Rh2AgZn3 in P4/mmm
functional: SevenNet-l3i5 (machine-learned potential)
unit-cell volume (Z = 1): 88.56 Å³
volume per atom: 14.76 Å³

BeZn<sub>3</sub>Te<sub>4</sub> in I-42m
functional: r2SCAN0
unit-cell volume (16 atoms): 429.1 Å³